formula; space group; functional; result
BaFe3PtSb12; R-3; r²SCAN; "modulus of rigidity (G) 70 GPa; Young's modulus (Y) 167 GPa"
Ti2GeSi3; C2221, No. 20; r²SCAN; "modulus of rigidity (G) 114 GPa; Young's modulus (Y) 269 GPa; Poisson ratio (ν) 0.18; density 4.84 g/cm3; inverse volume compressibility 139 GPa; elastic anisotropy (universal index) 0.36"
Pd3Rh2Fe3; Pmmm, No. 47; r²SCAN; "modulus of rigidity (G) 65.9 GPa; Young's modulus (Y) 177 GPa; Poisson ratio (ν) 0.35; density 10.3 g/cm3; inverse volume compressibility 190 GPa; elastic anisotropy (universal index) 2.3"
Ga2Ir2Co2FeMn; P-4m2, No. 115; r²SCAN; "modulus of rigidity (G) 88.9 GPa; Young's modulus (Y) 234 GPa; Poisson ratio (ν) 0.31; density 12.2 g/cm3; inverse volume compressibility 210 GPa; elastic anisotropy (universal index) 1.3"
NiH6C4O6; P21/c, No. 14; r²SCAN+U+rVV10; "modulus of rigidity (G) 17 GPa; Young's modulus (Y) 37 GPa"
kagome metal potassium vanadium antimonide; -; r²SCAN+rVV10; "modulus of rigidity (G) 14.2 GPa; Young's modulus (Y) 37.7 GPa; Poisson ratio (ν) 0.33; density 5.73 g/cm3; inverse volume compressibility 28.7 GPa; elastic anisotropy (universal index) 9.0"
Nb5Al2C3; R-3m; r²SCAN; "modulus of rigidity (G) 134 GPa; Young's modulus (Y) 330 GPa"
MoNbS4; Pm, No. 6; r²SCAN+rVV10; "modulus of rigidity (G) 36.9 GPa; Young's modulus (Y) 90.5 GPa; Poisson ratio (ν) 0.23; density 4.70 g/cm3; inverse volume compressibility 41.0 GPa; elastic anisotropy (universal index) 5.2"